r2SCAN run on aravaipaite (Pb₃AlF₉·H₂O) [P1̄] finished: energy above hull = 0.0 meV/atom, cohesive energy = 4.34 eV/atom, density = 6.73 g/cm³, formation energy with spin-orbit coupling = -2.549 eV/atom
PBEsol run on IrKS₂ [R3m] finished: lowest optical phonon at the zone centre (negative if imaginary) = 104.7 cm⁻¹, mean electronic relative permittivity = 8.951, long-wavelength refractive index (mean over directions) = 2.992
r2SCAN run on Gd₂NaO₆Ru [P2₁/c] finished: energy above hull = 0.0 meV/atom, cohesive energy = 5.85 eV/atom, density = 7.17 g/cm³
r2SCAN run on CuMg₂Ni [Fm3̄m] finished: electrons per atom (filled shells, Ni 3d) = 9.1, band centre from the Fermi level (filled shells, Ni 3d) = -1.46 eV, electrons per atom (filled shells, Cu 3d) = 9.9, band centre from the Fermi level (filled shells, Cu 3d) = -3.25 eV